DFT results

When PtCu4Zn4 [I4/mmm] is calculated with r2SCAN, the bare intraband plasma frequency ħω_p is 7.70 eV, the smallest principal Drude plasma energy ħω_p is 7.53 eV, the lowest plasmon energy ħω_pl is 12.85 eV, the plasmonic quality factor −ε_1/ε_2 at 633 nm is 1.7, the total solar absorptance of an opaque surface is 22 % and the light transmittance τ_v of a 10 nm layer is 41 %.
We ran HSE06 on As4 Ge1 Sn1 Zn2 [I-4, No. 82] and found that its calculated energy band gap is 0.88 eV.
When Fe1 P1 Zr1 [P4/nmm, No. 129] is calculated with r2SCAN, the L* value is 77, the a* (CIELAB colour) is 4, the yellowness (b*) is 1 and the chroma in the CIE L*a*b* colour space is 4.
We ran r2SCAN on NpAm4O10 [I4/mmm] and found that its L* value is 34 and its yellowness (b*) is -11.
When Pb1 Sn1 Te2 [R3m, No. 160] is calculated with r²SCAN+rVV10, the energy above the convex hull is 58 meV per atom, the cohesive energy is 3.22 eV atom⁻¹, the calculated density is 7.06 g/cm³ and the spin-orbit-corrected formation energy per atom is -0.291 eV atom⁻¹.
We ran r²SCAN+rVV10 on Ag1 Ba1 La1 Se2 Te1 [Cmcm, No. 63] and found that its m*_DOS (electrons) is 1.1 m_e, its effective DOS N_c (T = 300 K) is 2.9e+19 per cm³, its energy offset of the second conduction band from the first is 0.18 eV, its m_h* is 0.63 m_e, its m_h* (DOS) is 0.84 m_e and its hole effective density of states (Nv) at room temperature is 1.9e+19 per cm³.
When the CuNi/amorphous HfO2 interface is calculated with r²SCAN with HSE06 band edges (remark: a learned potential made the glass; doubtful), the E_F − E_v at the interface is 3.737 eV.
When a (01-12)-oriented surface of As2 Au2 Ca1 Sr1 [P-3m1, No. 164] is calculated with r²SCAN+rVV10, the surface formation energy is 0.91 J/m^2.